Calculated properties

Formula & Symmetry & Functional & Result \\
\hline
SiSn & R-3m & GFN1-xTB (tight binding) & cell volume (hexagonal axes) 327.4 Å³; number of formula units Z 6 \\
GeH6Sr & R-3m & hybrid DFT (HSE06) & cell volume (hexagonal axes) 248.2 Å³; number of formula units Z 3 \\
NbP27Zr26 & Fm-3m & DFT (r2SCAN) & cell volume 3983 Å³; number of atoms in the cell 216 \\
BiNi2S & Fmm2 & r2SCAN+rVV10 & cell volume 1103 Å³; number of formula units Z 16 \\
Cd4SSe3 & Pmmm & r2SCAN+rVV10 & cell volume (8 atoms) 175.7 Å³ \\
PbZrS3 & Pm-3m & hybrid DFT (HSE06) & cell volume 122.6 Å³; number of formula units Z 1; volume per atom 24.52 Å³ \\
AlGa2In3N6 & Cm & DFT (PBEsol) & cell volume (24 atoms) 315.9 Å³ \\
I6KPa & C2/m & r2SCAN+rVV10 & cell volume (16 atoms) 745.1 Å³ \\
cubic Br3CsSn & - & PET-OMat-S (machine-learned potential) & cell volume (Z = 1) 205.6 Å³ \\
L12 Al3Y & Pm-3m & DFT (PBEsol) & cell volume (Z = 1) 75.31 Å³ \\
HfV2 & I4_1/amd & DFT (r2SCAN) & cell volume (12 atoms) 201.2 Å³ \\
Mg4SSe3 & R3m & DFT (PBEsol) & cell volume (hexagonal axes) 605.3 Å³; number of atoms in the cell 24 \\
PdS & P4_2/mmc & DFT (PBEsol) & cell volume 73.51 Å³; number of formula units Z 2; volume per atom 18.38 Å³ \\
PtRhScY & P4mm & DFT (r2SCAN) & cell volume 75.24 Å³; number of formula units Z 1 \\
AsLuO6Pb2 & P4/mmm & DFT (PBE) & cell volume 140.1 Å³; number of atoms in the cell 10 \\
CoMnTi2 & P4/mmm & SevenNet-l3i5 (machine-learned potential) & cell volume (Z = 1) 52.68 Å³ \\
LiSrBO3 & P21/c & BEEF-vdW & cell volume 294.2 Å³; number of atoms in the cell 24 \\
Sn6Te2Se3 & C2 & PET-OMAD-S (machine-learned potential) & cell volume (22 atoms) 609.9 Å³ \\
As4Ba3Ni3 & Imm2 & DFT (r2SCAN) & cell volume (20 atoms) 473.6 Å³; volume per atom 23.68 Å³ \\
BiLiSn & R-3m & mBEEF & cell volume (hexagonal axes, Z = 6) 486.7 Å³ \\
In3O3Sc & C2/m & DFT (r2SCAN) & cell volume 527.5 Å³; number of atoms in the cell 28; volume per atom 18.84 Å³ \\
Ag4GaSr2Zn3 & P-4m2 & DFT (r2SCAN) & cell volume 217.6 Å³; number of atoms in the cell 10 \\
Nb4Ru & C2/m & DFT (PBEsol) & cell volume 165.9 Å³; number of atoms in the cell 10 \\
Au2NiSr & R3m & DFT (LDA) & cell volume (hexagonal axes) 254.5 Å³; number of formula units Z 3 \\